DFT results

We ran GW (G₀W₀@r2SCAN) on tetragonal CaMo₂O₈Sr (I4̄m2, #119) and found that its calculated band gap is 6.60 eV.
When monoclinic Ba₄SSi₂Te₇ (Pm, #6) is calculated with HSE06, the calculated band gap is 2.21 eV.
We ran GW (G₀W₀@r2SCAN) on monoclinic Hf₂S₆Zr (C2/m, #12) and found that its calculated band gap is 2.02 eV.
When monoclinic CoI₆Sn₂ (C2/m, #12) (on the lattice of CoPb2I6) is calculated with PBEsol+DMFT, the calculated band gap is 2.38 eV.
We ran r2SCANh on GaAl4AsSb4 (R3m) and found that its calculated band gap is 0.53 eV.
When Ce(IO3)3 (P21/c) is calculated with HSE06, the calculated band gap is 3.15 eV.
We ran HSE06 on triclinic C₁₁H₈BrN₃O (P1̄, #2) and found that its calculated band gap is 3.10 eV.
We ran LDA on tetragonal Cu₂NbZn₃ (P4/mmm, #123) and found that its calculated band gap is 0.00 eV.